MgBaGe (space group P4/nmm, tetragonal) by DFT (r2SCAN) -> unit cell volume (Z = 2) 172.7 Å³
BaEu2ZnO5 (space group Immm) by DFT (r2SCAN) -> unit cell volume (Z = 2) 260.5 Å³
Ba2AgSbO6 (space group I4/m) by hybrid DFT (HSE06) -> unit cell volume (Z = 2) 290.2 Å³
OsSc2CsS2 (space group P-3m1, trigonal) by DFT (r2SCAN) -> unit cell volume 135.6 Å³, number of formula units Z 1
hexagonal lanthanum(III) chloride (space group P6_3/m, hexagonal) by DFT (PBEsol) -> unit cell volume 206.1 Å³, number of atoms in the cell 8, volume per atom 25.76 Å³
Zr3Ga (space group P63/mmc) by TPSS -> unit cell volume 163.0 Å³, number of atoms in the cell 8
NiLuC2 (space group Amm2, orthorhombic) by vdW-DF-cx -> unit cell volume 90.16 Å³, number of atoms in the cell 8
barium disilicide (BaSi2) (space group P4_332, cubic) by DFT (PBEsol) -> unit cell volume (12 atoms) 295.6 Å³
Cr2Nb2C3 (space group Cmcm, orthorhombic) by DFT (r2SCAN) -> unit cell volume 303.0 Å³, number of atoms in the cell 28, volume per atom 10.82 Å³
TiBrCl (space group Cm) by PET-OMat-S+D3(BJ) (machine-learned potential) -> unit cell volume 374.2 Å³, number of atoms in the cell 18, volume per atom 20.79 Å³
Mn4CaSe8 (space group R-3m, rhombohedral) by DFT (r2SCAN) -> unit cell volume (hexagonal axes) 971.5 Å³, number of atoms in the cell 39
calcium sulphate (CaSO4) (space group Cmcm, orthorhombic) by DFT (PBE) -> unit cell volume 318.2 Å³, number of atoms in the cell 24, volume per atom 13.26 Å³